DFT results

[r2SCAN+rVV10 shifted to the HSE06 gap] Ag₃Al₂InSe₆ in I4̄: computed excess of the optical onset over the energy gap = 0.15 eV, direct absorption onset at α = 10 μm⁻¹ = 3.08 eV, α at 589 nm (direct transitions only) = 2.9 per μm, maximum theoretical PV efficiency for a 0.5-micrometer-thick absorber (direct absorption only) = 23.0 %
[r2SCAN shifted to the HSE06 gap] Cs₄PbSnZn₂ in Amm2: computed excess of the optical onset over the energy gap = 0.09 eV, direct absorption onset at α = 10 μm⁻¹ = 1.43 eV, α at 589 nm (direct transitions only) = 43 per μm, maximum theoretical PV efficiency for a 0.5-micrometer-thick absorber (direct absorption only) = 27.2 %
[r2SCAN shifted to the HSE06 gap] Cs₂O₁₂Pu₃Th in C2/m: computed excess of the optical onset over the energy gap = 0.20 eV, direct absorption onset at α = 10 μm⁻¹ = 2.45 eV, α at 589 nm (direct transitions only) = 0.00 per μm, maximum theoretical PV efficiency for a 0.5-micrometer-thick absorber (direct absorption only) = 14.0 %
[r2SCAN+rVV10 shifted to the HSE06 gap] AgHg₂NpO₆ in P1̄: computed excess of the optical onset over the energy gap = 0.14 eV, direct absorption onset at α = 10 μm⁻¹ = 2.86 eV, α at 589 nm (direct transitions only) = 1.0 per μm, maximum theoretical PV efficiency for a 0.5-micrometer-thick absorber (direct absorption only) = 19.9 %
[r2SCAN shifted to the HSE06 gap] Ca₃GeS₄ in Pmm2: computed excess of the optical onset over the energy gap = 0.01 eV, direct absorption onset at α = 10 μm⁻¹ = 2.68 eV, α at 589 nm (direct transitions only) = 6.6 per μm, maximum theoretical PV efficiency for a 0.5-micrometer-thick absorber (direct absorption only) = 29.9 %
[r2SCAN+rVV10 shifted to the HSE06 gap] BaAg2SiTeS3 in P1: computed excess of the optical onset over the energy gap = 0.94 eV, direct absorption onset at α = 10 μm⁻¹ = 3.23 eV, α at 589 nm (direct transitions only) = 0.15 per μm, maximum theoretical PV efficiency for a 0.5-micrometer-thick absorber (direct absorption only) = 9.0 %
[r2SCAN shifted to the HSE06 gap] CoNi₂Rb₂S₄ in Fmmm: computed excess of the optical onset over the energy gap = 0.24 eV, direct absorption onset at α = 10 μm⁻¹ = 2.89 eV, α at 589 nm (direct transitions only) = 0.00 per μm, maximum theoretical PV efficiency for a 0.5-micrometer-thick absorber (direct absorption only) = 11.5 %
[r2SCAN shifted to the HSE06 gap] Cu₂Se₂SiTe₂Zn in Fmm2: computed excess of the optical onset over the energy gap = 0.35 eV, direct absorption onset at α = 10 μm⁻¹ = 2.31 eV, α at 589 nm (direct transitions only) = 7.8 per μm, maximum theoretical PV efficiency for a 0.5-micrometer-thick absorber (direct absorption only) = 23.0 %
[r2SCAN shifted to the HSE06 gap] BaAl2P2 in P21/c: computed excess of the optical onset over the energy gap = 0.18 eV, direct absorption onset at α = 10 μm⁻¹ = 2.22 eV, α at 589 nm (direct transitions only) = 6.1 per μm, maximum theoretical PV efficiency for a 0.5-micrometer-thick absorber (direct absorption only) = 25.4 %
[r2SCAN+rVV10 shifted to the HSE06 gap] InNaNpS₄ in Imma: computed excess of the optical onset over the energy gap = 0.21 eV, direct absorption onset at α = 10 μm⁻¹ = 3.70 eV, α at 589 nm (direct transitions only) = 0.00 per μm, maximum theoretical PV efficiency for a 0.5-micrometer-thick absorber (direct absorption only) = 9.8 %
[r2SCAN+rVV10 shifted to the HSE06 gap] C₁₄H₁₄CoN₂O₈ in P1̄: computed excess of the optical onset over the energy gap = 0.16 eV, direct absorption onset at α = 10 μm⁻¹ = 3.12 eV, α at 589 nm (direct transitions only) = 0.00 per μm, maximum theoretical PV efficiency for a 0.5-micrometer-thick absorber (direct absorption only) = 8.7 %
[r2SCAN+rVV10 shifted to the HSE06 gap] Ca3SbP in Pmmn: computed excess of the optical onset over the energy gap = 0.35 eV, direct absorption onset at α = 10 μm⁻¹ = 2.17 eV, α at 589 nm (direct transitions only) = 5.3 per μm, maximum theoretical PV efficiency for a 0.5-micrometer-thick absorber (direct absorption only) = 21.4 %